MACE-MPA-0 (machine-learned potential) run on YTiPt6 in P4/mmm finished: conventional cell volume = 132.2 Å³, number of atoms in the cell = 8
r2SCAN+D3(BJ) run on CdSn2O3 in P4mm finished: conventional cell volume = 204.1 Å³, number of formula units Z = 2
optB86b-vdW run on β-K3AlF6 in I4/m finished: conventional cell volume = 1522 Å³, number of atoms in the cell = 100, volume per atom = 15.22 Å³
DFT (r2SCAN) run on Mo4GaSi7 in Pm finished: conventional cell volume (12 atoms) = 171.4 Å³